Simulation summary

Fe4Rb2O7 (P-31m)
functional: r2SCAN+U
rubidium electric field gradient (V_zz): -8.35 ×10²¹ V/m²
(V_xx − V_yy)/V_zz at the Rb site: 0.00
modulus of the rubidium nuclear quadrupole coupling e²Qq/h: 27.0 MHz
highest zero-field quadrupole resonance frequency of the Rb nuclei: 13.5 MHz

InGa2Sb3 (Cc)
functional: r2SCAN+rVV10
indium electric field gradient (V_zz): 0.80 ×10²¹ V/m²
(V_xx − V_yy)/V_zz at the In site: 0.79
modulus of the indium nuclear quadrupole coupling e²Qq/h: 15.0 MHz
highest zero-field quadrupole resonance frequency of the In nuclei: 2.37 MHz

RuGaCu2O4 (P-3m1)
functional: DFT-r2SCAN
copper electric field gradient (V_zz): -8.07 ×10²¹ V/m²
(V_xx − V_yy)/V_zz at the Cu site: 0.01
modulus of the copper nuclear quadrupole coupling e²Qq/h: 43.0 MHz
highest zero-field quadrupole resonance frequency of the Cu nuclei: 21.5 MHz
gallium electric field gradient (V_zz): 3.93 ×10²¹ V/m²
(V_xx − V_yy)/V_zz at the Ga site: 0.70

Tl2IF (Pnma)
functional: r2SCAN+rVV10
iodine electric field gradient (V_zz): 4.88 ×10²¹ V/m²
(V_xx − V_yy)/V_zz at the I site: 0.68
modulus of the iodine nuclear quadrupole coupling e²Qq/h: 81.2 MHz
highest zero-field quadrupole resonance frequency of the I nuclei: 22.6 MHz
fluorine electric field gradient (V_zz): 1.93 ×10²¹ V/m²
(V_xx − V_yy)/V_zz at the F site: 0.11

Th3CeS8 (I4/mmm)
functional: DFT-r2SCAN
cerium electric field gradient (V_zz): -0.087 ×10²¹ V/m²
(V_xx − V_yy)/V_zz at the Ce site: 0.00
sulfur electric field gradient (V_zz): 1.31 ×10²¹ V/m²
(V_xx − V_yy)/V_zz at the S site: 0.12
modulus of the sulfur nuclear quadrupole coupling e²Qq/h: 2.19 MHz
highest zero-field quadrupole resonance frequency of the S nuclei: 1.10 MHz

FeBrCl2 (Imma)
functional: r2SCAN+U+rVV10
chlorine electric field gradient (V_zz): -9.58 ×10²¹ V/m²
(V_xx − V_yy)/V_zz at the Cl site: 0.63
modulus of the chlorine nuclear quadrupole coupling e²Qq/h: 18.9 MHz
highest zero-field quadrupole resonance frequency of the Cl nuclei: 10.1 MHz

Ti4Pt5Zn (P4/mmm)
functional: DFT-r2SCAN
zinc electric field gradient (V_zz): -0.55 ×10²¹ V/m²
(V_xx − V_yy)/V_zz at the Zn site: 0.00
modulus of the zinc nuclear quadrupole coupling e²Qq/h: 1.61 MHz
highest zero-field quadrupole resonance frequency of the Zn nuclei: 0.484 MHz

Mn2SrP4 (I4/mmm)
functional: DFT-r2SCAN
strontium electric field gradient (V_zz): -3.21 ×10²¹ V/m²
(V_xx − V_yy)/V_zz at the Sr site: 0.00
modulus of the strontium nuclear quadrupole coupling e²Qq/h: 23.7 MHz
highest zero-field quadrupole resonance frequency of the Sr nuclei: 3.95 MHz
manganese electric field gradient (V_zz): 1.96 ×10²¹ V/m²
(V_xx − V_yy)/V_zz at the Mn site: 0.81

Zn3Ni4V (P4/mmm)
functional: DFT-r2SCAN
vanadium electric field gradient (V_zz): 1.21 ×10²¹ V/m²
(V_xx − V_yy)/V_zz at the V site: 0.00
modulus of the vanadium nuclear quadrupole coupling e²Qq/h: 1.52 MHz
highest zero-field quadrupole resonance frequency of the V nuclei: 0.327 MHz

Zr5Al (Cm)
functional: DFT-r2SCAN
aluminum electric field gradient (V_zz): 2.17 ×10²¹ V/m²
(V_xx − V_yy)/V_zz at the Al site: 0.14
modulus of the aluminum nuclear quadrupole coupling e²Qq/h: 7.69 MHz
highest zero-field quadrupole resonance frequency of the Al nuclei: 2.30 MHz

Rh3Y2Ca2 (R-3m)
functional: DFT-r2SCAN
calcium electric field gradient (V_zz): -1.52 ×10²¹ V/m²
(V_xx − V_yy)/V_zz at the Ca site: 0.00
modulus of the calcium nuclear quadrupole coupling e²Qq/h: 1.50 MHz
highest zero-field quadrupole resonance frequency of the Ca nuclei: 0.322 MHz
yttrium electric field gradient (V_zz): 4.26 ×10²¹ V/m²
(V_xx − V_yy)/V_zz at the Y site: 0.00

CuBaAs2 (Cmcm)
functional: DFT-r2SCAN
barium electric field gradient (V_zz): 1.25 ×10²¹ V/m²
(V_xx − V_yy)/V_zz at the Ba site: 0.30
modulus of the barium nuclear quadrupole coupling e²Qq/h: 7.15 MHz
highest zero-field quadrupole resonance frequency of the Ba nuclei: 3.63 MHz
copper electric field gradient (V_zz): -0.60 ×10²¹ V/m²
(V_xx − V_yy)/V_zz at the Cu site: 0.40

Zn3TaHf4 (P4/mmm)
functional: DFT-r2SCAN
tantalum electric field gradient (V_zz): 19.1 ×10²¹ V/m²
(V_xx − V_yy)/V_zz at the Ta site: 0.00
modulus of the tantalum nuclear quadrupole coupling e²Qq/h: 1462 MHz
highest zero-field quadrupole resonance frequency of the Ta nuclei: 313 MHz

BaAuInAl2 (I4mm)
functional: DFT-r2SCAN
barium electric field gradient (V_zz): 5.13 ×10²¹ V/m²
(V_xx − V_yy)/V_zz at the Ba site: 0.00
modulus of the barium nuclear quadrupole coupling e²Qq/h: 29.3 MHz
highest zero-field quadrupole resonance frequency of the Ba nuclei: 14.6 MHz
indium electric field gradient (V_zz): 1.63 ×10²¹ V/m²
(V_xx − V_yy)/V_zz at the In site: 0.00

RbBr2Cl (R3m)
functional: r2SCAN+rVV10
rubidium electric field gradient (V_zz): 2.04 ×10²¹ V/m²
(V_xx − V_yy)/V_zz at the Rb site: 0.01
modulus of the rubidium nuclear quadrupole coupling e²Qq/h: 6.59 MHz
highest zero-field quadrupole resonance frequency of the Rb nuclei: 3.29 MHz
chlorine electric field gradient (V_zz): 23.4 ×10²¹ V/m²
(V_xx − V_yy)/V_zz at the Cl site: 0.00

Ga2Pd4ZrSc (P-6m2)
functional: DFT-r2SCAN
scandium electric field gradient (V_zz): -2.43 ×10²¹ V/m²
(V_xx − V_yy)/V_zz at the Sc site: 0.00
modulus of the scandium nuclear quadrupole coupling e²Qq/h: 12.9 MHz
highest zero-field quadrupole resonance frequency of the Sc nuclei: 2.77 MHz
zirconium electric field gradient (V_zz): -5.45 ×10²¹ V/m²
(V_xx − V_yy)/V_zz at the Zr site: 0.00